DFT results

Crystal  Space group  Theory  Result
S6Sc2SnTl2  C2/m  r2SCAN+rVV10  principal component of the electric field gradient at the tin site -2.24 ×10²¹ V/m²; EFG asymmetry (Sn) 0.34
C10H16BrN3  Cc  r2SCAN+rVV10  principal component of the electric field gradient at the bromine site 4.13 ×10²¹ V/m²; EFG asymmetry (Br) 0.51; Br NQCC (absolute value) 30.8 MHz; highest NQR transition frequency for Br 16.1 MHz
In3Lu5  P6_3/mcm  r2SCAN meta-GGA  principal component of the electric field gradient at the indium site 15.3 ×10²¹ V/m²; EFG asymmetry (In) 0.35; In NQCC (absolute value) 285 MHz; highest NQR transition frequency for In 47.0 MHz
Ag2Sr3  R-3  r2SCAN meta-GGA  principal component of the electric field gradient at the silver site -4.44 ×10²¹ V/m²; EFG asymmetry (Ag) 0.77